cubic Ir3Pa (Pm-3m, cubic) was studied in r²SCAN, where its energy above the ground-state hull equals 0.0 meV/atom, its cohesive energy of the solid equals 7.83 eV atom⁻¹, its DOS at the Fermi level equals 0.42 per eV per atom, its bare Sommerfeld coefficient equals 4.00 mJ/(mol K²), its crystallographic density Dx equals 20 g/cc and its formation energy with SOC equals -0.917 eV atom⁻¹.
Na2UPuS4 (P2/m) was studied in r²SCAN, where its energy above the ground-state hull equals 0.0 meV/atom, its cohesive energy of the solid equals 4.69 eV atom⁻¹, its DOS at the Fermi level equals 0.32 per eV per atom, its bare Sommerfeld coefficient equals 6.08 mJ/(mol K²), its crystallographic density Dx equals 5.70 g/cc and its formation energy with SOC equals -1.830 eV atom⁻¹.
A (100) film of PtCo2Mo (approximately 7 Å thick) was studied in PBEsol+DMFT, where its Sommerfeld parameter γ equals 28.348 mJ/(mol K²).
rhombohedral HfInSe2 (R3m, rhombohedral) was studied in r2SCAN+rVV10, where its energy above the ground-state hull equals 90 meV/atom, its cohesive energy of the solid equals 4.75 eV atom⁻¹, its DOS at the Fermi level equals 0.43 per eV per atom, its bare Sommerfeld coefficient equals 4.00 mJ/(mol K²), its crystallographic density Dx equals 7.41 g/cc and its formation energy with SOC equals -1.065 eV atom⁻¹.
orthorhombic Hg5Na (Cmmm, orthorhombic) was studied in r²SCAN, where its energy above the ground-state hull equals 0.0 meV/atom, its cohesive energy of the solid equals 0.72 eV atom⁻¹, its DOS at the Fermi level equals 0.34 per eV per atom, its bare Sommerfeld coefficient equals 4.80 mJ/(mol K²), its crystallographic density Dx equals 11.33 g/cc and its formation energy with SOC equals -0.153 eV atom⁻¹.
Within r²SCAN, CaLa3Zn4 (P4/mmm) is found to have an energy above the ground-state hull of 11 meV/atom, a cohesive energy of the solid of 2.78 eV atom⁻¹, a DOS at the Fermi level of 0.68 per eV per atom, a bare Sommerfeld coefficient of 12.80 mJ/(mol K²) and a crystallographic density Dx of 5.73 g/cc.
Within r2SCAN+rVV10, rhombohedral MgAs2Se4 (R-3m, rhombohedral) is found to have a CV at 50 K of 67.2 J/(mol K), a CV at 100 K of 126.0 J/(mol K), a CV at 200 K of 158.9 J/(mol K), a CV at 298 K of 167.3 J/(mol K), a CV at 600 K of 172.9 J/(mol K) and a CV at 1000 K of 173.6 J/(mol K).
Within PBEsol+DMFT, a sheet of monoclinic PtCoSe4 (P2/m, monoclinic) (3L) is found to have a Sommerfeld parameter γ of 9.426 mJ/(mol K²).
Within r2SCAN+U, CoTi(PO4)2 (P-1) is found to have a CV at 50 K of 23 J/(mol K), a CV at 100 K of 72 J/(mol K), a CV at 200 K of 148 J/(mol K), a CV at 298 K of 193 J/(mol K), a CV at 600 K of 258 J/(mol K) and a CV at 1000 K of 282 J/(mol K).
Within PET-MAD, harmonic, at constant volume, on a structure that the potential relaxed and DFT didn't, tetragonal PtCuS2 (P-4m2, tetragonal) is found to have a harmonic vibrational heat capacity at T = 298 K using a machine-learning force field (MLFF) of 88.4 J/(mol K).
Within r²SCAN, LaPtAl11 (C2/m) is found to have an energy above the ground-state hull of 79 meV/atom, a cohesive energy of the solid of 4.11 eV atom⁻¹, a DOS at the Fermi level of 0.41 per eV per atom, a bare Sommerfeld coefficient of 12.6 mJ/(mol K²), a crystallographic density Dx of 4.65 g/cc and a formation energy with SOC of -0.324 eV atom⁻¹.
orthorhombic Co2YB6 (Immm, orthorhombic) was studied in r2SCAN+DMFT at 600 K with a fixed double counting, where its magnetic-ion contribution to the states at the poorer edge of the DMFT gap (0 if there is no gap or a wide band sets it) equals 0.00 % and its electronic heat capacity coefficient by DMFT equals 6.03 mJ/(mol K²).
Within r²SCAN, orthorhombic NiYSi2 (Cmcm, orthorhombic) is found to have an energy above the ground-state hull of 0.0 meV/atom, a cohesive energy of the solid of 5.40 eV atom⁻¹, a DOS at the Fermi level of 0.34 per eV per atom, a bare Sommerfeld coefficient of 3.20 mJ/(mol K²) and a crystallographic density Dx of 5.24 g/cc.
hexagonal BaGeAs (P-6m2, hexagonal) was studied in r2SCAN+rVV10, where its energy above the ground-state hull equals 166 meV/atom, its cohesive energy of the solid equals 3.88 eV atom⁻¹, its DOS at the Fermi level equals 0.40 per eV per atom, its bare Sommerfeld coefficient equals 2.85 mJ/(mol K²) and its crystallographic density Dx equals 5.50 g/cc.
orthorhombic SnIr2Y6 (Immm, orthorhombic) was studied in r²SCAN, where its energy above the ground-state hull equals 44 meV/atom, its cohesive energy of the solid equals 5.42 eV atom⁻¹, its DOS at the Fermi level equals 0.55 per eV per atom, its bare Sommerfeld coefficient equals 11.79 mJ/(mol K²), its crystallographic density Dx equals 7.24 g/cc and its formation energy with SOC equals -0.725 eV atom⁻¹.
trigonal AlAgCo (P3m1, trigonal) was studied in PBEsol+DMFT, where its Sommerfeld parameter γ equals 33.90 mJ/(mol K²).